formula, symmetry, system, theory, remark, surface energy [J m⁻²]
α-Ti3SiC2, -, (10-11) surface plane, r2SCAN+rVV10, -, 2.60
Pd5Se4, "P21/c, no. 14", "(001) surface plane, film 10.8 angstroms in thickness", HSE06, doubtful: it includes the strain energy of another functional's geometry, 0.48
Li2MgNi3O8, "R-3m, no. 166", "(01-15) surface plane, spin-restricted", r2SCAN, may be polar, 1.50
LiLaMg2, F-43m, (100) surface, r2SCAN, -, 0.85
Hf4AlP, "P4/mcc, no. 124", (111) surface plane, r2SCAN, -, 2.16
MnTaO4, "P2/c, no. 13", "(010) surface plane, top layer 2 O, then Mn", r2SCAN+U, -, 0.82
Pd8Au7In3, "Cmmm, no. 65", (110) surface plane, r2SCAN+rVV10, -, 1.65
Sc6IrO12, "R-3, no. 148", "(10-11) surface plane, top layer 2 O, then Sc", r2SCAN, -, 1.48
Cd2Ti3O8, P63mc, (11-20) surface, r2SCAN, -, 0.86
Ba2OsH6, Fm-3m, "(111) surface, 13.8 Å film", HSE06, -, 0.40
SrCu2In5, C2/m, "(001) surface, 12.1 Å film", r2SCAN, -, 0.70
SrZn2Sn2, "P21/m, no. 11", "(100) surface plane, film 9.4 angstroms in thickness", PBEsol, -, 0.65
Fe3GaAl, R-3m, (10-11) surface, r2SCAN, -, 1.80
Mo2Ni3Si, P63/mmc, (20-23) surface, r2SCAN, -, 2.99
hexagonal Pd2Ge, -, (30-32) surface plane, r2SCAN, -, 1.33
Sc4GaC2Bi, "P-6m2, no. 187", "(11-20) surface plane, film 8.4 angstroms in thickness", PET-OMat-S (machine-learned potential), -, 1.14
Nb3Cr, Fm-3m, "(110) surface, 9.0 Å film", SOGGA, -, 2.58
ordered ZnSiSb0.5As1.5, "C2, no. 5", (10-1) surface plane, r2SCAN, -, 0.75
Rb3PS4, "Pnma, no. 62", (210) surface plane, r2SCAN+rVV10, -, 0.35
Pd2Au3CuSn6, "C2/m, no. 12", "(110) surface plane, film 12.3 angstroms in thickness", HSE06, doubtful: it includes the strain energy of another functional's geometry, 0.84
B2 TaRu, -, "(110) surface plane, top layer TaRu, then TaRu", r2SCAN, -, 2.08
Ba2Sn3O8, C2/m, "(100) surface, ending in Ba over O", r2SCAN, -, 0.64
ZnGa2S4, "P-42m, no. 111", (101) surface plane, r2SCAN, may be polar, 0.75
MoRu6, "C2/m, no. 12", "(001) surface plane, film 11.9 angstroms in thickness", PBEsol, -, 3.27